DFT results

Calculations on Sc6RuTe2 (space group P-62m) with DFT-r2SCAN yield an interband part of Im ε(ω) at a photon energy of 0.5 eV of 63, an interband part of Im ε(ω) at a photon energy of 0.75 eV of 39, an interband part of Im ε(ω) at a photon energy of 1 eV of 31, an interband part of Im ε(ω) at a photon energy of 1.25 eV of 26, an interband part of Im ε(ω) at a photon energy of 1.5 eV of 23 and an interband part of Im ε(ω) at a photon energy of 2 eV of 13.

Calculations on trigonal Ba3Ge6O9N4 (space group P3) with DFT-r2SCAN yield an ab-plane effective electron mass of 0.37 mₑ and a conduction-band effective mass along c of 0.49 mₑ.

With DFT-r2SCAN, we obtain for cubic TiFePtGa (space group F-43m) a magnetic moment per atom of 0.00 Bohr magnetons per atom.

With r2SCAN shifted to the HSE06 gap + spin-orbit coupling, we obtain for monoclinic RbLiPbCl4 (space group P21/m) a refractive index for 589 nm light polarised parallel to the b-axis of 1.86, a refractive index at 589 nm in a direction 30° from the a axis of 1.91 and a 589 nm refractive index for polarization 11° off the c-axis of 1.95.

Calculations on tetragonal Sc3Ir5B2 (space group P4/mbm) with DFT-r2SCAN yield a Bader partial charge averaged over Sc sites of 1.66 e, a Bader partial charge averaged over Ir sites of -1.04 e and a Bader partial charge averaged over B sites of 0.11 e.

With DFT-r2SCAN, we obtain for Nd2Zn17 (space group R-3m) a resistivity ρ at 300 K of 18.0 uOhm cm.

With SevenNet-0 (machine-learned potential), we obtain for trigonal Hf2Ti3N4 (space group P-3m1) an atomic volume of 11.5 Å³ per atom.

Calculations on orthorhombic CaAg2Sn3 (space group Immm) with DFT-r2SCAN yield a spectral reflectance R(λ) at 450 nm of 61 %, a spectral reflectance R(λ) at 550 nm of 68 %, a spectral reflectance R(λ) at 633 nm of 73 % and a spectral reflectance R(λ) at 650 nm of 73 %.

Calculations on monoclinic SrRh2Sb2 (space group C2/m) with DFT-r2SCAN yield an elastic modulus c44 of 16.5 GPa, an elastic modulus c55 of 41.9 GPa, an elastic modulus c66 of 44.8 GPa, an elastic modulus c15 of 6.4 GPa, an elastic modulus c25 of -2.4 GPa and an elastic modulus c35 of -0.7 GPa.

With DFT-HSE06, we obtain for KAgC2 (space group P42/mmc) a lowest zone-center optical phonon frequency (negative if imaginary) of 36.94 1/cm.

Calculations on CaSn2GeTe4 (space group P2/m) with r2SCAN+rVV10 yield a minimum germanium–tellurium bond distance d_min of 3.06 Å, a minimum calcium–tellurium bond distance d_min of 3.12 Å and a minimum tin–tellurium bond distance d_min of 3.14 Å.

Calculations on the point defect V_Al⁰ (next to 2 Al, 2 As and 4 P) in monoclinic ordered AlP0.5As0.5 (space group C2/m) (32-atom supercell, elemental reference states) with r2SCAN+SOC (remark: doubtful: it includes the strain energy of another functional's geometry) yield an energy of formation of 1.77 eV.

With DFT-r2SCAN, we obtain for tetragonal La2IrPt3Si4 (space group P-4m2) an elastic modulus c11 of 243 GPa, an elastic modulus c12 of 80.8 GPa, an elastic modulus c13 of 132 GPa, an elastic modulus c33 of 229 GPa, an elastic modulus c44 of 92.0 GPa and an elastic modulus c66 of 21.8 GPa.

Calculations on LiCaGaF6 (space group P-31c) with r2SCAN + spin-orbit coupling yield a spin-splitting energy ΔE (VB) of 0.00 meV, a linear-in-k valence-band spin-splitting parameter of 0.00 eV Å, a conduction band spin-splitting energy of 0.00 meV and a SOC-induced spin-splitting parameter α (conduction band) of 0.00 eV Å.

With DFT-r2SCAN, we obtain for PMCA Cu2ZnSnS4 a Cu c-axis RMS displacement at 298 K of 0.126 Å, a root mean square atomic displacement (Cu, ⊥ c, 298 K) of 0.123 Å, a Zn c-axis RMS displacement at 298 K of 0.107 Å, a root mean square atomic displacement (Zn, ⊥ c, 298 K) of 0.105 Å, a Sn c-axis RMS displacement at 298 K of 0.090 Å and a root mean square atomic displacement (Sn, ⊥ c, 298 K) of 0.089 Å.

With r2SCAN+rVV10 with HSE06 band edges, we obtain for the point defect Al_Hf in monoclinic Tl2HfSe3 (space group P21/m) (under the most favorable growth conditions for the defect) a formation energy at the VBM for charge state 0 of 0.66 eV and a formation energy at the VBM for charge state -1 of 0.67 eV.